## LaRuSn3 (I4mm)
r²SCAN results
quadrupole coupling size (Ru): 12.7 MHz
highest NQR line (Ru): 3.81 MHz

## LaCr2Si2 (I4/mmm), ε_[110] = -1.6%, uniaxial
BEEF-vdW results
net magnetic moment: 0.00 μB per atom

## Mg6AuIn (P4/mmm)
r²SCAN results
mean interband ε2 from 800 to 2500 nm: 48

## AuP3 (Pmmn)
HSE results
calculated band gap with spin-orbit coupling: 0.00 eV

## germanium difluoride (GeF2) (P212121), hole transport
HSE06 + SOC results
highest power factor over relaxation time (300 K): 5.8 ×10¹⁰ W/(m K² s)
highest power factor over relaxation time (600 K): 15 ×10¹⁰ W/(m K² s)
highest power factor over relaxation time (900 K): 24 ×10¹⁰ W/(m K² s)

## YAgAl3 (I-4m2)
r²SCAN results
resistivity times mean free path along worst axis: 33.2 ×10⁻¹⁶ Ω m²

## Sc8Pd2Pt (C2/m)
r²SCAN results
nearest neighbours (Sc–Pd): 2.62 Å
nearest neighbours (Sc–Pt): 2.75 Å

## NaPmS2 (R-3m)
r²SCAN results
electron mass (in the ab plane): 0.50 m_e
electron mass (along c): 0.68 m_e

## K3Ba2PuO6 (C2/m)
r²SCAN results
sizes of spin moments (with spin-orbit coupling, Pu): 2.59 μB

## SrPdO3 (C2/m), +1% isotropic strain within the (010) plane
LDA results
energy relative to the unstrained cell: 1.912 meV/atom
mean in-plane stress, positive in tension: 2.340 GPa

## KMgP (P4/nmm), T/K = 300
r²SCAN results
median speed (heat carriers along the worst direction): 1.7 km/s
median lifetime (heat carriers along the worst direction): 9.1 ps

## MnAu3Zn2 (P4/mmm)
r²SCAN results
permittivity at 633 nm (ε1): -12
permittivity at 633 nm (ε2): 9.4

## ordered Hf0.5Ti0.5S2 (C2/m)
r2SCAN + SOC results
remark: The undoped crystal's own electrons and holes change the coefficient by 10 μV/K or more up to 10¹⁸ per cm³ at 600 K and up to 10¹⁹ at 900 K, and the second set's often at heavier doping and lower temperature too. Those values hang on the gap, and on giving electrons and holes the same relaxation time. r2SCAN usually makes a gap too narrow. HSE06 gives these bands a gap of 1.09 eV
undoped Seebeck coefficient with scattering by density of states (300 K): -251 μV/K
undoped Seebeck coefficient with scattering by density of states (600 K): 121 μV/K
undoped Seebeck coefficient with scattering by density of states (900 K): 174 μV/K

## Rh3Ni3Cu (Cm), fixed Co3Ni3Cu cell
r²SCAN results
density of states within about 0.2 eV of the Fermi level: 1.434 states/eV per atom

## Ti3Mo2Co (P4/mmm)
EAM (force field) results
lowest optical phonon at the zone centre (negative if imaginary): 118.1 cm⁻¹

## Y3Ni7Rh2 (R-3m)
r²SCAN results
calculated band gap: 0.00 eV

## CaAgCuSi2 (I-4m2), under 6 GPa
PET-MAD-S 1.6 (machine-learned potential) results
remark: without LO-TO splitting
highest zone-center phonon frequency: 483 cm⁻¹

## Bi4Te3Se3 (Cm)
r2SCAN and r2SCAN+rVV10 results
highest polar longitudinal frequency: 165 cm-1

## ScNbO3 (Pca21)
r²SCAN results
formation energy: -3.24 eV per atom

## Cd2Fe3O8 (C2)
r2SCAN+U results
calculated band gap: 0.33 eV

## BaTi0.095Sn0.905O3 (Pm-3m), randomly mixed alloy
r²SCAN results
mixing energy: -0.9 meV/atom
interaction parameter: -0.049 eV per shared site
density: 7.07 g/cm³
volume above Vegard's law: 0.0 %

## ScCoIr (Imma)
r²SCAN results
unscreened plasma energy of free electrons: 3.83 eV
least unscreened plasma energy over polarisations: 3.72 eV
plasmonic quality −ε1/ε2 at 633 nm: 0.14
sunlight absorbed by an opaque piece: 38 %
daylight through a 10 nm film: 17 %
width of hyperbolic range: 0.00 eV

## Fm-3m Al(100) on P63mc InN(10-10)
r2SCAN+rVV10 results
shortest distance across: 1.87 Å
interface dipole: -0.0417 eV

## SrYAu2Ge2 (P-3m1)
r²SCAN results
mean Bader basin volume (Sr): 19.6 Å³
mean Bader basin volume (Y): 15.7 Å³
mean Bader basin volume (Au): 28.1 Å³
mean Bader basin volume (Ge): 24.2 Å³

## hexagonal gallium nitride, La incorporated on the Ga sublattice (LaGa)
r2SCAN with HSE06 band edges results
unpaired electrons (charge +1): 1
unpaired electrons (charge 0): 0.00

## Ti3Ni2Ga4 (C2/m)
r²SCAN results
resistivity times mean free path along worst axis: 32.0 ×10⁻¹⁶ Ω m²
spin polarisation of current: -13 %

## LiEu2RuO6 (P21/c)
r²SCAN results
electrons per atom (filled shells, O 2p): 4.8
band centre from the valence band top (filled shells, O 2p): -2.75 eV

## RbMgPuTe3 (P21/m)
r2SCAN+rVV10 results
sizes of spin moments (with spin-orbit coupling, Pu): 4.76 μB

## Hf3ZrN (Cm)
r²SCAN results
shear modulus: 82 GPa
Young's modulus: 206 GPa

## CrNi2Pd6 (C2/m)
r2SCAN + SOC results
orbital moments (spins along b, Ni): 0.077 μB

## ordered Ge0.25Si0.75O2 (P-4)
HISS results
calculated band gap: 8.22 eV

## rubidium hydrosulfide (RbHS) (Cmcm), (1 0 0)-oriented surface, d_slab = 4.9 Å
HSE results
calculated band gap: 4.08 eV